Computed values

At the r²SCAN+rVV10 shifted to the HSE06 gap level, Na2SrThS4 [P2/m] shows a refractive index at 589 nm (at 40° from a) of 2.19, a refractive index at 589 nm (along b) of 2.30 and a refractive index at 589 nm (at 20° from c) of 2.32. According to r²SCAN+U shifted to the HSE06 gap, Cr₂FeTlO₈ [C2/m, No. 12] has a refractive index at 589 nm (along a) of 2.32, a refractive index at 589 nm (perpendicular to the ab plane) of 2.37 and a refractive index at 589 nm (along b) of 2.43.